Simulation summary

When orthorhombic Al₂ScN₃ (space group #36) is calculated with PET-OMAD-S (machine-learned potential), the conventional cell volume (24 atoms) is 275.6 Å³.
When Hf2MnIr (space group Fm-3m) is calculated with DFT (r2SCAN), the conventional cell volume (Z = 4) is 262.3 Å³.
When LaSc2Ga2 (space group I4/mmm) is calculated with PET-OMAD-S (machine-learned potential), the conventional cell volume (10 atoms) is 235.2 Å³ and the volume per atom is 23.52 Å³.
We ran r2SCAN+rVV10 on tetragonal Ba₅Sb₂O₂ (space group #123) and found that its conventional cell volume (Z = 1) is 298.1 Å³.
We ran DFT-PBE on orthorhombic NbRuO₄ (space group #65) and found that its conventional cell volume is 137.1 Å³, its number of formula units Z is 2 and its volume per atom is 11.42 Å³.
We ran Stillinger-Weber (force field) on rhombohedral ZnCdTe₂ (space group #160) and found that its conventional cell volume (hexagonal axes) is 372.2 Å³ and its number of formula units Z is 3.
When Mg4SnSi (space group P4/mmm) is calculated with DFT-PBE, the conventional cell volume (6 atoms) is 142.4 Å³.
We ran DFT (r2SCAN) on orthorhombic RhMn₂Sc₃Ge₃ (space group #38) and found that its conventional cell volume is 307.3 Å³ and its number of formula units Z is 2.
We ran DFT-PBE on Co3RuGeSi3 (space group R3) and found that its conventional cell volume (hexagonal axes) is 286.5 Å³ and its number of formula units Z is 3.
When rhombohedral Li₂KAsBr₆ (space group #148) is calculated with DFT-PBEsol, the conventional cell volume (hexagonal axes) is 902.9 Å³ and the number of atoms in the cell is 30.
We ran PBE+D3(BJ) on Hf2Se3S3 (space group Pm) and found that its conventional cell volume is 171.2 Å³ and its number of atoms in the cell is 8.
When orthorhombic AlFeNb (space group #63) is calculated with DFT (r2SCAN), the conventional cell volume is 349.4 Å³ and the number of formula units Z is 8.